* MgCd2Te3 (P-3m1): r2SCAN+D3(BJ) unit cell volume (Z = 1) 162.1 Å³
* HfSiO4 (C2/m): DFT (PBEsol) cell volume V 285.5 Å³, number of atoms in the cell 24